First-principles data

Formula, Symmetry, Method, Remark, Result
ZrSnTe4, No. 36, HSE06 with spin–orbit coupling, -, "σc/τ (undoped, 300 K) 0.00012 ×10¹⁸ per Ω m s; σc/τ (undoped, 600 K) 0.042 ×10¹⁸ per Ω m s; σc/τ (undoped, 900 K) 0.36 ×10¹⁸ per Ω m s"
BaAg2SiSeS3, P1, HSE06 with spin–orbit coupling, -, "σ/τ (undoped, best-conducting axis, 900 K) 5.8e-05 ×10¹⁸ per Ω m s; second-highest principal conductivity over scattering time at 900 K without doping 4.7e-05 ×10¹⁸ per Ω m s; undoped electrical conductivity normalised by relaxation time τ (third principal axis, 900 K) 3e-05 ×10¹⁸ per Ω m s"
Ba3Cd2Sb4, No. 12, HSE06 with spin–orbit coupling, -, intrinsic σ/τ at room temperature 8.9 ×10¹⁸ per Ω m s; intrinsic σ/τ at 600 K 13 ×10¹⁸ per Ω m s; intrinsic σ/τ at 900 K 17 ×10¹⁸ per Ω m s
YAsSe, Pnma, r2SCAN with spin–orbit coupling, "The undoped crystal's own electrons and holes change the coefficient by 10 μV/K or more up to 10¹⁹ per cm³ at 300 K, up to 10²⁰ at 600 K and up to 10²⁰ at 900 K, and the second set's often at heavier doping and lower temperature too. Those values, of which some even have their sign reversed, hang on the gap, and on giving electrons and holes the same relaxation time. r2SCAN usually makes a gap too narrow", "intrinsic σ/τ along the a axis at room temperature 0.095 ×10¹⁸ per Ω m s; intrinsic σ/τ along the a axis at 600 K 0.44 ×10¹⁸ per Ω m s; intrinsic σ/τ along the a axis at 900 K 1.0 ×10¹⁸ per Ω m s; σb/τ (undoped, 300 K) 3.6 ×10¹⁸ per Ω m s; σb/τ (undoped, 600 K) 17 ×10¹⁸ per Ω m s; σb/τ (undoped, 900 K) 38 ×10¹⁸ per Ω m s"
zirconium tritelluride, No. 11, r2SCAN with spin–orbit coupling, "The undoped crystal's own electrons and holes change the coefficient by 10 μV/K or more up to 10²¹ per cm³ at 300 K, up to 10²¹ at 600 K and up to 10²¹ at 900 K, and the second set's often at heavier doping and lower temperature too. Those values, of which some even have their sign reversed, hang on the overlap, and on giving electrons and holes the same relaxation time. r2SCAN can close a real gap. HSE06 gives these bands no gap", "undoped electrical conductivity normalised by relaxation time τ (third principal axis, 300 K) 9.9 ×10¹⁸ per Ω m s; undoped electrical conductivity normalised by relaxation time τ (third principal axis, 600 K) 10 ×10¹⁸ per Ω m s; undoped electrical conductivity normalised by relaxation time τ (third principal axis, 900 K) 10 ×10¹⁸ per Ω m s"
chalcopyrite magnesium silicon phosphide, No. 122, r2SCAN with spin–orbit coupling, -, intrinsic σ/τ at 900 K 0.00024 ×10¹⁸ per Ω m s
C7H2Ag2O6, No. 15, r2SCAN with spin–orbit coupling, -, intrinsic σ/τ at 900 K 6.2e-05 ×10¹⁸ per Ω m s
Na2PdP2O7, No. 15, r2SCAN with spin–orbit coupling, "The holes are so heavy that they may hop rather than move in bands, which the calculation assumes", "σ/τ (undoped, best-conducting axis, 900 K) 0.00015 ×10¹⁸ per Ω m s; second-highest principal conductivity over scattering time at 900 K without doping 1e-05 ×10¹⁸ per Ω m s; undoped electrical conductivity normalised by relaxation time τ (third principal axis, 900 K) 2e-06 ×10¹⁸ per Ω m s"